DFT results

At the rVV10 level, C14H4O12 (P-1) shows a cell volume (30 atoms) of 303.1 Å³ and a volume per atom of 10.10 Å³. According to revTPSS, In₂CdS₄ (Fd3̄m) has a unit-cell volume (56 atoms) of 1307 Å³. According to PET-OMAD-S (machine-learned potential), GaInN₂ (P3m1) has a unit cell volume of 53.75 Å³ and a number of atoms in the cell of 4. At the DFT-PBEsol level, LaSeO3F (P21/m) shows a volume of the unit cell (12 atoms) of 229.4 Å³. According to SCAN+rVV10, Ge₂SSe₂Te (P3m1) has a cell volume (6 atoms) of 138.9 Å³ and a volume per atom of 23.16 Å³. According to DFT (LDA), SnWSe₄ (P6̄m2) has a cell volume V (Z = 1) of 133.6 Å³ and a volume per atom of 22.26 Å³. At the BEEF-vdW level, CoAgSe₂ (I4̄2d) shows a unit cell volume of 380.4 Å³, a number of formula units Z of 4 and a volume per atom of 23.77 Å³. At the DFT-r2SCAN level, SnGe3O8 (Immm) shows a cell volume of 240.2 Å³ and a number of atoms in the cell of 24. According to DFT-PBE, VNaCl₃ (Pnnm) has a unit cell volume of 503.4 Å³, a number of formula units Z of 4 and a volume per atom of 25.17 Å³. At the BEEF-vdW level, Au₃Mg₄Sb (I4/mmm) shows a volume of the conventional unit cell of 320.1 Å³, a number of atoms in the cell of 16 and a volume per atom of 20.00 Å³. According to DFT-r2SCAN, V₂La₂Ge₃ (Cmcm) has a unit cell volume (28 atoms) of 609.0 Å³. At the PBE+D3(BJ) level, WTaS₂Se₂ (Pm) shows a cell volume V of 115.9 Å³ and a number of formula units Z of 1. According to DFT-r2SCAN, SrCa2Pt (Cmcm) has a volume of the conventional unit cell (16 atoms) of 527.8 Å³. At the PET-MAD-S 1.6 (machine-learned potential) level, Hf2Si3Ge5 (I-4m2) shows a volume of the unit cell of 483.8 Å³ and a number of atoms in the cell of 20. According to PET-OMat-S (machine-learned potential), Ir4Fe (R-3m) has a cell volume V (hexagonal axes) of 211.1 Å³ and a number of formula units Z of 3. At the PET-MAD-S 1.6+D3(BJ) (machine-learned potential) level, BiSbSeTe2 (C2/m) shows a volume of the conventional unit cell (20 atoms) of 638.3 Å³. According to r2SCAN+rVV10, CdCuAgGeSe₄ (I4̄) has a cell volume V (Z = 2) of 388.5 Å³ and a volume per atom of 24.28 Å³. At the DFT-r2SCAN level, Li2PaUN4 (I-4m2) shows a volume of the conventional unit cell of 217.9 Å³ and a number of formula units Z of 2. At the DFT-PBEsol level, HfN (P6₃/mmc) shows a volume of the conventional unit cell of 47.09 Å³ and a number of atoms in the cell of 4. According to DFT-r2SCAN, La2LuScO6 (C2/m) has a unit cell volume of 280.4 Å³ and a number of atoms in the cell of 20. According to DFT-r2SCAN, Ba2CoZnO2S2 (P3m1) has a cell volume (8 atoms) of 169.1 Å³ and a volume per atom of 21.14 Å³. According to MACE-MPA-0 (machine-learned potential), AgCuGe₄P₆ (Cm) has a unit cell volume (24 atoms) of 481.2 Å³. At the MACE-MPA-0 (machine-learned potential) level, CdMgLi₂As₂ (P4̄m2) shows a volume of the unit cell (6 atoms) of 123.7 Å³ and a volume per atom of 20.62 Å³. According to DFT-PBEsol, rock-salt LaAs (Fm3̄m) has a volume of the unit cell of 228.1 Å³, a number of atoms in the cell of 8 and a volume per atom of 28.51 Å³. According to r2SCAN0, W₂ScNaO₈ (I4̄) has a cell volume (Z = 2) of 274.1 Å³. At the DFT-PBEsol level, ScInO₃ (R32) shows a cell volume (hexagonal axes) of 369.2 Å³ and a number of atoms in the cell of 30. At the DFT-r2SCAN level, WB₂P₄ (P6₃mc) shows a unit-cell volume (14 atoms) of 191.1 Å³ and a volume per atom of 13.65 Å³. According to DFT-PBEsol, MoCr₂ZrN₄ (P3m1) (remark: not the ground state) has a volume of the conventional unit cell of 76.83 Å³ and a number of atoms in the cell of 8. According to DFT-HSE06, IrNiCo₂Zr₂ (C2/m) has a unit-cell volume of 170.9 Å³ and a number of formula units Z of 2. According to r2SCANh, V₂O₅ (Pnma) has a unit cell volume of 359.2 Å³ and a number of formula units Z of 4. According to DFT-HSE06, Ba₄GeBr₁₀ (I4/m) has a unit-cell volume of 1085 Å³ and a number of atoms in the cell of 30. According to DFT-PBEsol, AlTaMoC (P6₃mc) has a cell volume of 108.8 Å³ and a number of atoms in the cell of 8.